CoNi<sub>2</sub>Zn<sub>8</sub> (Immm) was studied in r2SCAN, where its 3d-projected electron count per Co site in the occupied bands equals 8.1, its band center ε_3d − E<sub>F</sub> of occupied Co states equals -2.10 eV, its 3d-projected electron count per Ni site in the occupied bands equals 9.1, its band center ε_3d − E<sub>F</sub> of occupied Ni states equals -1.76 eV, its 3d-projected electron count per Zn site in the occupied bands equals 10 and its band center ε_3d − E<sub>F</sub> of occupied Zn states equals -7.62 eV.

Within r2SCAN, Na<sub>2</sub>ThNpN<sub>4</sub> (P2/m) is found to have a 6d-projected electron count per Th site in the occupied bands of 1.8, a VBM-referenced center of mass of the occupied Th 6d partial DOS of -2.68 eV, a 5f-projected electron count per Th site in the occupied bands of 0.7, a VBM-referenced center of mass of the occupied Th 5f partial DOS of -1.60 eV, a 6d-projected electron count per Np site in the occupied bands of 1.9 and a VBM-referenced center of mass of the occupied Np 6d partial DOS of -2.83 eV.

Within r²SCAN+U, NiTe<sub>4</sub>O<sub>12</sub> (P1) is found to have a 2p-projected electron count per O site in the occupied bands of 4.9 and a VBM-referenced center of mass of the occupied O 2p partial DOS of -3.83 eV.

NiSe4S2Br2 (P-1) was studied in r²SCAN+rVV10, where its 3d-projected electron count per Ni site in the occupied bands equals 8.8, its VBM-referenced center of mass of the occupied Ni 3d partial DOS equals -1.30 eV, its 4p-projected electron count per Se site in the occupied bands equals 3.9, its 3p-projected electron count per S site in the occupied bands equals 4.2, its 4p-projected electron count per Br site in the occupied bands equals 5.4 and its VBM-referenced center of mass of the occupied Br 4p partial DOS equals -2.73 eV.

Ac2ZnSnO6 (P21/c) was studied in r2SCAN, where its 5s-projected electron count per Sn site in the occupied bands equals 0.6, its VBM-referenced center of mass of the occupied Sn 5s partial DOS equals -6.32 eV, its 5p-projected electron count per Sn site in the occupied bands equals 0.8, its VBM-referenced center of mass of the occupied Sn 5p partial DOS equals -3.70 eV, its 2p-projected electron count per O site in the occupied bands equals 4.9 and its VBM-referenced center of mass of the occupied O 2p partial DOS equals -1.97 eV.

Within r2SCAN, Ba<sub>6</sub>Er<sub>2</sub>Ga<sub>4</sub>O<sub>15</sub> (P2/c) is found to have a 4p-projected electron count per Ga site in the occupied bands of 0.8, a VBM-referenced center of mass of the occupied Ga 4p partial DOS of -2.55 eV, a 2p-projected electron count per O site in the occupied bands of 5.1 and a VBM-referenced center of mass of the occupied O 2p partial DOS of -1.30 eV.

LiAsF<sub>6</sub>·H<sub>2</sub>O (Imma) was studied in r2SCAN, where its 2p-projected electron count per O site in the occupied bands equals 5.0, its VBM-referenced center of mass of the occupied O 2p partial DOS equals -2.22 eV, its 2p-projected electron count per F site in the occupied bands equals 5.6 and its VBM-referenced center of mass of the occupied F 2p partial DOS equals -2.62 eV.

Rb<sub>2</sub>AgBrF<sub>3</sub> (Amm2) was studied in r2SCAN, where its 2p-projected electron count per F site in the occupied bands equals 5.7 and its VBM-referenced center of mass of the occupied F 2p partial DOS equals -3.09 eV.